First-principles data

At the r2SCAN+rVV10 level, C₁₀H₇BrN₂ (P2₁/c) shows an effective mass of electrons along the crystallographic b axis of 2.8 m0, a me* at 20° from [101̄] of 3.0 m0 and a me* at 9° from [101] of 3.3 m0.

According to PET-OMAD-S (machine-learned potential), Ir₂Rh₂Cu (Cm) (at 5 GPa) has a volume per atom of 13.1 A^3/atom.

According to r2SCAN+rVV10, Rb₂BaSrBr₆ (P2₁/c) has an electron band mass of 0.38 m0.

At the r2SCAN with HSE06 band edges level, substitutional N on the O site in CaGe₄O₉ (C2) (site 2a at 0 0.23 0) shows a N_unpaired (q = +3) of 0.00, a N_unpaired (q = +1) of 0.00, a N_unpaired (q = 0) of 1 and a N_unpaired (q = -1) of 0.00.

According to r²SCAN, the (001) surface of NdCo9Si4 (I4/mcm) has a surface formation energy of 2.30 J m-2.

According to r²SCAN, Ag13Au2 (P-1) has a mean atoms-in-molecules (AIM) basin volume for Ag of 16.9 Å^3 and a mean atoms-in-molecules (AIM) basin volume for Au of 19.7 Å^3.

At the r2SCAN+U+rVV10 shifted to the HSE06 gap level, RbCrSbCl₆ (C2) shows a refractive index at 10° from [001] at a wavelength of 589 nm of 1.80, a refractive index n at 12° from [100] (λ = 589 nm) of 1.84 and a refractive index at 589 nm in a direction 4° from the b axis of 1.85.

According to HSE06, Tl2SnGeCl6 (Cm) has a calculated minimum direct band gap of 3.68 eV, a calculated Eg^SOC of 3.51 eV and a calculated min. direct gap (incl. SOC) of 3.55 eV.

At the r2SCAN+DMFT at 600 K with J = 0.95 eV and a fixed double counting level, Ti₂Fe₄Al₃ (R3̄m) (j: 0.95, double counting: fixed, bands: r2scan, kelvin: 600) shows a relative DMFT spectral weight of the magnetic ions at the poorer gap edge (taken as 0 for no gap or a gap set by a wide band) of 0.00 %.

According to r²SCAN, the Zn₇Ga₂(112̄0) surface (P3̄1m) has a surface formation energy of 0.47 J m-2.

At the vdW-DF level, substitutional Pd on the Ir site in Cu3Au-type TiIr₃ (1 in 24) shows a DOS near EF (about ±0.4 eV) of 0.729 states/eV per atom.

According to r²SCAN, Sc₂Co₂Ni₁₅ (R3̄m) has an EFG tensor eigenvalue Vzz for Sc of 1.80 ×10²¹ V/m², a Sc-site field-gradient asymmetry parameter of 0.00, an unsigned quadrupole coupling constant (QCC) of Sc of 9.59 MHz, a highest ν_NQR(Sc) of 2.06 MHz, an EFG tensor eigenvalue Vzz for Co of 0.63 ×10²¹ V/m² and a Co-site field-gradient asymmetry parameter of 0.00.

At the r2SCAN+rVV10 level, the (130) surface of Sr2CdAs2 (Cmc21) (ending in Sr over Cd, from the bulk band edges) shows a surface ionisation energy of 3.22 eV.

At the r2SCAN+rVV10 level, BaP (Pbca) (at 300 K) shows a wavenumber below which vibrational modes carry 50% of the heat current of 38 cm-1 and a wavenumber below which vibrational modes carry 90% of the heat current of 75 cm-1.

At the PET-OMat-S (machine-learned potential) level, TiCrIrZn (F-43m) (-2% uniaxial strain along [001]) shows an energy relative to the unstrained structure of 2.675 meV/atom and a uniaxial stress (+ tensile, − compressive) of -3.047 GPa.

According to HSE03, MgBeSi2As2P2 (C2) has a volume per atom of 19.8 A^3/atom.

According to r²SCAN, Ti6O (P-31c) has a nearest-neighbour bond length d(Ti–O) of 2.09 Å.

According to r²SCAN, Sm2DyErN4 (P2/m) has a m*h,b of 0.46 m0, a valence-band hole effective mass at an angle of 9° to the reciprocal axis a* of 0.49 m0 and a mh* (9° from c) of 0.50 m0.

According to r²SCAN, BaPtTeO₆ (P312) (at 600 K) has a median speed of heat-carrying phonons along the lowest-κ direction of 1.6 km/s and a median relaxation time of heat-carrying phonons along the lowest-κ direction of 8.7 ps.

At the r2SCAN+U level, KNa2CrO4 (I222) shows a net spin moment of 0.00 μB/atom.

According to r2SCAN+rVV10, NaLa₅Mg₄W₄O₂₄ (Cm) has a volumetric mass density of 6.71 g/cm³, an energy above the convex hull of competing phases of 8 meV/atom and an atomization energy per atom of 6.55 eV atom⁻¹.

According to r²SCAN, Sr₂CaSi₆ (P6/mmm) has an absorption cross section per particle volume (C_abs/V) for a small sphere immersed in water, 400 to 700 nm of 26 μm²/μm³ and an absorption cross section per particle volume (C_abs/V) for a small sphere immersed in water, 700 to 1350 nm of 6.1 μm²/μm³.

According to r²SCAN, NaGaGe2O6 (C2/c) (at 600 K) has a frequency at 50% cumulative lattice thermal conductivity for 100 nm grains of 74 cm-1 and a frequency at 90% cumulative lattice thermal conductivity for 100 nm grains of 322 cm-1.

According to r²SCAN, Co₅PdSe₈ (F4̄3m) has a logarithmic volume derivative of the magnetic moment of 2.66 and a bulk modulus −V(∂P/∂V) of 96.8 GPa.

Measurements on AlPO4 (phase not stated) find a density of 2.56 g/cm³ (specific gravity). According to r²SCAN, AlPO₄ (I4̄) has a volumetric mass density of 2.19 g/cm³, an energy above the convex hull of competing phases of 7 meV/atom and an atomization energy per atom of 5.91 eV atom⁻¹.

At the r²SCAN level, Ca₃Mg₄ (P6₃/m) shows a Ca 3d contribution to N(EF) in states per eV per Ca atom of 0.90.

At the r²SCAN level, Chevrel phase LiMo6Se8 (R-3) (remark: the magnetic order is undecided) shows a maximum on-site magnetic moment of 0.05 μB, a volume magnetization μ0M of 0.02 T, a magnitude of the spin polarisation of the Fermi-level density of states of 10 % and a lowest energy among non-FM spin configurations, referenced to FM of 0.0 meV per magnetic atom.

At the r2SCAN+rVV10 level, the (21-31) surface of YMgGa (P-62m) shows a surface formation energy of 1.43 J m-2.

At the r²SCAN level, Sc4Pt2Al (R-3m) shows a Sc 3d contribution to N(EF) in states per eV per Sc atom of 0.76, a Pt 5d contribution to N(EF) in states per eV per Pt atom of 0.10 and an Al 3p contribution to N(EF) in states per eV per Al atom of 0.19.

According to optB86b-vdW, Mo2S3 (P21/m) (+2.25% biaxial strain in the (001) plane) (remark: doubtful: the average over energy may be far from the value at the Fermi level itself, and can even change the other way) has a DOS near EF (about ±0.2 eV) of 0.434 states/eV per atom.

At the rVV10 level, neutral interstitial vanadium in V₂WMoS₈ (P3m1) (36-atom cell, from the pure elements) shows a defect formation enthalpy ΔHf of -0.57 eV.

According to HSE06, substitutional Sn on the Ga site adjacent to substitutional Te on the As site in zinc blende GaAs has a binding energy Eb for EF at the VBM (positive if bound) of -0.48 eV, a binding energy Eb for EF at midgap (positive if bound) of -0.48 eV, a binding energy Eb for EF at the CBM (positive if bound) of -0.07 eV and a binding energy Eb for neutral pair from neutral constituents (positive if bound) of -0.07 eV.